First-principles data

According to r2SCAN + SOC, tungsten sulfide selenide (WSeS) (space group P-6m2, hexagonal) (remark: The undoped crystal's own electrons and holes change the coefficient by 10 μV/K or more up to 10¹⁸ per cm³ at 600 K and up to 10¹⁹ at 900 K, and the second set's often at heavier doping and lower temperature too. Those values hang on the gap, and on giving electrons and holes the same relaxation time. r2SCAN usually makes a gap too narrow. HSE06 gives these bands a gap of 0.98 eV) has a Seebeck coefficient S of the undoped material at 600 K of -149 μV/K and a Seebeck coefficient S of the undoped material at 900 K of -121 μV/K.
At the r2SCAN + SOC level, La3MoN5 (space group I4/mcm, tetragonal) (remark: The undoped crystal's own electrons and holes change the coefficient by 10 μV/K or more up to 10¹⁹ per cm³ at 900 K, and the second set's often at heavier doping and lower temperature too. Those values hang on the gap, and on giving electrons and holes the same relaxation time. r2SCAN usually makes a gap too narrow. HSE06 gives these bands a gap of 1.48 eV) shows a Seebeck coefficient S of the undoped material at 600 K of 145 μV/K and a Seebeck coefficient S of the undoped material at 900 K of 163 μV/K.
According to r2SCAN + SOC, Cu2MgIn2S5 (space group Cm, monoclinic) (remark: The undoped crystal's own electrons and holes change the coefficient by 10 μV/K or more up to 10¹⁹ per cm³ at 600 K and up to 10¹⁹ at 900 K, and the second set's often at heavier doping and lower temperature too. Those values, of which some even have their sign reversed, hang on the gap, and on giving electrons and holes the same relaxation time. r2SCAN usually makes a gap too narrow) has a Seebeck coefficient S of the undoped material at room temperature of -443 μV/K, a Seebeck coefficient S of the undoped material at 600 K of -240 μV/K and a Seebeck coefficient S of the undoped material at 900 K of -180 μV/K.
At the r2SCAN + SOC level, silver metagermanate (Ag2GeO3) (space group P2_12_12_1, orthorhombic) (remark: The undoped crystal's own electrons and holes change the coefficient by 10 μV/K or more up to 10¹⁹ per cm³ at 600 K and up to 10²⁰ at 900 K, and the second set's often at heavier doping and lower temperature too. Those values, of which some even have their sign reversed, hang on the gap, and on giving electrons and holes the same relaxation time. r2SCAN usually makes a gap too narrow. HSE06 gives these bands a gap of 1.29 eV) shows a Seebeck coefficient S of the undoped material at room temperature of -401 μV/K, a Seebeck coefficient S of the undoped material at 600 K of -299 μV/K and a Seebeck coefficient S of the undoped material at 900 K of -243 μV/K.
At the HSE06 + SOC level, chalcopyrite silver gallium diselenide shows a Seebeck coefficient S of the undoped material at 900 K of -564 μV/K.
According to r2SCAN + SOC, Ca5As3F (space group I4/mcm) has a Seebeck coefficient S of the undoped material at 600 K of 86 μV/K and a Seebeck coefficient S of the undoped material at 900 K of 54 μV/K.
According to r2SCAN + SOC, Ga4SnSb2Se (space group I-42m, tetragonal) (remark: The undoped crystal's own electrons and holes change the coefficient by 10 μV/K or more up to 10¹⁹ per cm³ at 600 K and up to 10¹⁹ at 900 K, and the second set's often at heavier doping and lower temperature too. Those values, of which some even have their sign reversed, hang on the gap, and on giving electrons and holes the same relaxation time. r2SCAN usually makes a gap too narrow. HSE06 gives these bands a gap of 0.59 eV) has a Seebeck coefficient S of the undoped material at room temperature of -334 μV/K, a Seebeck coefficient S of the undoped material at 600 K of -198 μV/K and a Seebeck coefficient S of the undoped material at 900 K of -150 μV/K.
At the r2SCAN + SOC level, LiYbBi (space group Pnma, orthorhombic) (remark: The undoped crystal's own electrons and holes change the coefficient by 10 μV/K or more up to 10²¹ per cm³ at 300 K, up to 10²¹ at 600 K and up to 10²¹ at 900 K, and the second set's often at heavier doping and lower temperature too. Those values, of which some even have their sign reversed, hang on the overlap, and on giving electrons and holes the same relaxation time. r2SCAN can close a real gap; The holes are so heavy that they may hop rather than move in bands, which the calculation assumes) shows a Seebeck coefficient S of the undoped material at room temperature of -71 μV/K, a Seebeck coefficient S of the undoped material at 600 K of -75 μV/K and a Seebeck coefficient S of the undoped material at 900 K of -72 μV/K.
According to HSE06 + SOC, Sr5As4 (space group Cmce, orthorhombic) has an a-axis Seebeck coefficient αa (undoped, T = 600 K) of -946 μV/K, an a-axis Seebeck coefficient αa (undoped, T = 900 K) of -407 μV/K, a Seebeck coefficient Sb of the undoped material at 600 K of -73 μV/K, a Seebeck coefficient Sb of the undoped material at 900 K of -105 μV/K, an intrinsic Seebeck coefficient along the c axis at 600 K of 103 μV/K and an intrinsic Seebeck coefficient along the c axis at 900 K of 37 μV/K.
At the r2SCAN + SOC level, BaNiN3 (space group C2/m, monoclinic) (remark: The undoped crystal's own electrons and holes change the coefficient by 10 μV/K or more up to 10¹⁹ per cm³ at 600 K and up to 10²⁰ at 900 K, and the second set's often at heavier doping and lower temperature too. Those values, of which some even have their sign reversed, hang on the gap, and on giving electrons and holes the same relaxation time. r2SCAN usually makes a gap too narrow. HSE06 gives these bands a gap of 1.66 eV; The holes are so heavy that they may hop rather than move in bands, which the calculation assumes) shows a Seebeck coefficient S of the undoped material at room temperature of -160 μV/K, a Seebeck coefficient S of the undoped material at 600 K of -98 μV/K and a Seebeck coefficient S of the undoped material at 900 K of -56 μV/K.
According to r2SCAN + SOC, Cs2Se3 (space group Cmc2_1, orthorhombic) (remark: The undoped crystal's own electrons and holes change the coefficient by 10 μV/K or more up to 10¹⁹ per cm³ at 900 K, and the second set's often at heavier doping and lower temperature too. Those values, of which some even have their sign reversed, hang on the gap, and on giving electrons and holes the same relaxation time. r2SCAN usually makes a gap too narrow. HSE06 gives these bands a gap of 1.63 eV) has an a-axis Seebeck coefficient αa (undoped, T = 600 K) of -858 μV/K, an a-axis Seebeck coefficient αa (undoped, T = 900 K) of -611 μV/K, an intrinsic Seebeck coefficient along the c axis at 600 K of -684 μV/K and an intrinsic Seebeck coefficient along the c axis at 900 K of -524 μV/K.
At the HSE06 + SOC level, Cu2InGaS4 (space group I-4, tetragonal) shows an a-axis Seebeck coefficient αa (undoped, T = 900 K) of -588 μV/K and an intrinsic Seebeck coefficient along the c axis at 900 K of -545 μV/K.
According to r2SCAN + SOC, CuGaTeSe (space group I2_12_12_1, orthorhombic) (remark: The undoped crystal's own electrons and holes change the coefficient by 10 μV/K or more up to 10¹⁸ per cm³ at 600 K and up to 10¹⁹ at 900 K, and the second set's often at heavier doping and lower temperature too. Those values, of which some even have their sign reversed, hang on the gap, and on giving electrons and holes the same relaxation time. r2SCAN usually makes a gap too narrow. HSE06 gives these bands a gap of 1.09 eV) has a Seebeck coefficient S of the undoped material at room temperature of -582 μV/K, a Seebeck coefficient S of the undoped material at 600 K of -284 μV/K and a Seebeck coefficient S of the undoped material at 900 K of -195 μV/K.
According to r2SCAN + SOC, GeIrTe (space group P2_1/c, monoclinic) (remark: The undoped crystal's own electrons and holes change the coefficient by 10 μV/K or more up to 10¹⁸ per cm³ at 900 K, and the second set's often at heavier doping and lower temperature too. Those values hang on the gap, and on giving electrons and holes the same relaxation time. r2SCAN usually makes a gap too narrow. HSE06 gives these bands a gap of 1.32 eV) has a thermoelectric power of the undoped crystal along its lowest-resistivity direction at 600 K of 493 μV/K, a thermoelectric power of the undoped crystal along its lowest-resistivity direction at 900 K of 342 μV/K, an intrinsic Seebeck coefficient along the second most conductive axis at 600 K of 26 μV/K, an intrinsic Seebeck coefficient along the second most conductive axis at 900 K of 43 μV/K, an undoped Seebeck coefficient along the third-best conducting direction at 600 K of -368 μV/K and an undoped Seebeck coefficient along the third-best conducting direction at 900 K of -175 μV/K.
At the HSE06 + SOC level, pyrargyrite (silver orthothioantimonite) shows an a-axis Seebeck coefficient αa (undoped, T = 900 K) of 187 μV/K and an intrinsic Seebeck coefficient along the c axis at 900 K of -407 μV/K.
At the HSE06 + SOC level, Ba2Cu2ZrS5 (space group C2/m, monoclinic) shows a Seebeck coefficient S of the undoped material at 600 K of -144 μV/K and a Seebeck coefficient S of the undoped material at 900 K of -112 μV/K.
According to r2SCAN + SOC, AgCd2GaSe4 (space group Pm) (remark: The undoped crystal's own electrons and holes change the coefficient by 10 μV/K or more up to 10²⁰ per cm³ at 300 K, up to 10²⁰ at 600 K and up to 10²⁰ at 900 K, and the second set's often at heavier doping and lower temperature too. Those values, of which some even have their sign reversed, hang on the gap, and on giving electrons and holes the same relaxation time. r2SCAN usually makes a gap too narrow. HSE06 gives these bands a gap of 0.02 eV) has an undoped Seebeck coefficient along the third-best conducting direction at room temperature of -23 μV/K, an undoped Seebeck coefficient along the third-best conducting direction at 600 K of -40 μV/K and an undoped Seebeck coefficient along the third-best conducting direction at 900 K of -41 μV/K.
At the r2SCAN + SOC level, LiB6C (space group Amm2) shows an a-axis Seebeck coefficient αa (undoped, T = 900 K) of -393 μV/K, a Seebeck coefficient Sb of the undoped material at 900 K of -492 μV/K and an intrinsic Seebeck coefficient along the c axis at 900 K of -91 μV/K.
At the r2SCAN + SOC level, Bi2SeS2 (space group Immm) (remark: The undoped crystal's own electrons and holes change the coefficient by 10 μV/K or more up to 10¹⁹ per cm³ at 600 K and up to 10²⁰ at 900 K, and the second set's often at heavier doping and lower temperature too. Those values, of which some even have their sign reversed, hang on the gap, and on giving electrons and holes the same relaxation time. r2SCAN usually makes a gap too narrow. HSE06 gives these bands a gap of 0.41 eV) shows a Seebeck coefficient S of the undoped material at room temperature of 6 μV/K, a Seebeck coefficient S of the undoped material at 600 K of -43 μV/K and a Seebeck coefficient S of the undoped material at 900 K of -69 μV/K.
According to r2SCAN + SOC, Ag2CdGeTeSe3 (space group Cm, monoclinic) (remark: The undoped crystal's own electrons and holes change the coefficient by 10 μV/K or more up to 10¹⁸ per cm³ at 300 K, up to 10¹⁹ at 600 K and up to 10²⁰ at 900 K, and the second set's often at heavier doping and lower temperature too. Those values, of which some even have their sign reversed, hang on the gap, and on giving electrons and holes the same relaxation time. r2SCAN usually makes a gap too narrow. HSE06 gives these bands a gap of 0.65 eV) has a Seebeck coefficient S of the undoped material at room temperature of -189 μV/K, a Seebeck coefficient S of the undoped material at 600 K of -106 μV/K and a Seebeck coefficient S of the undoped material at 900 K of -82 μV/K.
According to HSE06 + SOC, ZnSnSbAs (space group Cc, monoclinic) has a thermoelectric power of the undoped crystal along its lowest-resistivity direction at room temperature of -258 μV/K, a thermoelectric power of the undoped crystal along its lowest-resistivity direction at 600 K of -177 μV/K, a thermoelectric power of the undoped crystal along its lowest-resistivity direction at 900 K of -135 μV/K, an intrinsic Seebeck coefficient along the second most conductive axis at room temperature of -591 μV/K, an intrinsic Seebeck coefficient along the second most conductive axis at 600 K of -318 μV/K and an intrinsic Seebeck coefficient along the second most conductive axis at 900 K of -237 μV/K.
According to r2SCAN + SOC, MgHg2Se3 (space group Imm2) (remark: The undoped crystal's own electrons and holes change the coefficient by 10 μV/K or more up to 10¹⁸ per cm³ at 600 K and up to 10¹⁹ at 900 K, and the second set's often at heavier doping and lower temperature too. Those values, of which some even have their sign reversed, hang on the gap, and on giving electrons and holes the same relaxation time. r2SCAN usually makes a gap too narrow. HSE06 gives these bands a gap of 0.88 eV) has an a-axis Seebeck coefficient αa (undoped, T = 300 K) of -504 μV/K, an a-axis Seebeck coefficient αa (undoped, T = 600 K) of -261 μV/K, an a-axis Seebeck coefficient αa (undoped, T = 900 K) of -169 μV/K, a Seebeck coefficient Sb of the undoped material at room temperature of -721 μV/K, a Seebeck coefficient Sb of the undoped material at 600 K of -352 μV/K and a Seebeck coefficient Sb of the undoped material at 900 K of -233 μV/K.
At the r2SCAN + SOC level, L12 LuAl3 (space group Pm-3m, cubic) (remark: The undoped crystal's own electrons and holes change the coefficient by 10 μV/K or more up to 10²¹ per cm³ at 300 K, up to 10²¹ at 600 K and up to 10²¹ at 900 K, and the second set's often at heavier doping and lower temperature too. Those values, of which some even have their sign reversed, hang on the overlap, and on giving electrons and holes the same relaxation time. r2SCAN can close a real gap. HSE06 gives these bands no gap) shows a Seebeck coefficient S of the undoped material at room temperature of 0 μV/K, a Seebeck coefficient S of the undoped material at 600 K of 0 μV/K and a Seebeck coefficient S of the undoped material at 900 K of 0 μV/K.
According to HSE06 + SOC, bismuth copper oxysulfide (BiCuOS) (space group P4/nmm, tetragonal) has an a-axis Seebeck coefficient αa (undoped, T = 600 K) of -386 μV/K, an a-axis Seebeck coefficient αa (undoped, T = 900 K) of -307 μV/K, an intrinsic Seebeck coefficient along the c axis at 600 K of -577 μV/K and an intrinsic Seebeck coefficient along the c axis at 900 K of -396 μV/K.